r2SCAN+rVV10 predicts that a film of cubic LaTe(100) on rhombohedral MgCN2(01-12) has a shortest distance across the interface of 2.78 Å and an interface dipole of 0.726 eV.